Computed values

LaGeSb (#63) by r2SCAN+rVV10 → volume of the conventional unit cell (Z = 4) 324.1 Å³
Al4Co3Ag (#123) by r2SCAN meta-GGA → volume of the conventional unit cell 99.78 Å³, number of atoms in the cell 8
Ni6SiGe (Fm-3m) by DFT (PBEsol) → volume of the conventional unit cell 341.3 Å³, number of formula units Z 4, volume per atom 10.67 Å³
SiSbCl (#156) by DFT-LDA → volume of the conventional unit cell (Z = 1) 72.06 Å³
C15 Laves phase V2Ta by DFT (PBE) → volume of the conventional unit cell 364.7 Å³, number of atoms in the cell 24
CuCe2Si3 (#191) by r2SCAN meta-GGA → volume of the conventional unit cell (12 atoms) 244.9 Å³
spinel trinickel tetrasulfide by DFT (PBEsol) → volume of the conventional unit cell (56 atoms) 805.9 Å³
Li3AgLu4S8 (P-3m1) by DFT (PBEsol) → volume of the conventional unit cell 307.1 Å³, number of formula units Z 1
Sr2Co4CuSb3 (P-4m2) by DFT (PBEsol) → volume of the conventional unit cell 186.7 Å³, number of formula units Z 1
KCu2TaSe4 (Ama2) by r2SCAN+rVV10 → volume of the conventional unit cell (Z = 4) 810.2 Å³
Bi4V2O11 (P1) by r2SCAN+rVV10 → volume of the conventional unit cell 287.5 Å³, number of formula units Z 1, volume per atom 16.91 Å³
ReNa3Rb2O6 (#12) by r2SCAN meta-GGA → volume of the conventional unit cell (Z = 2) 351.6 Å³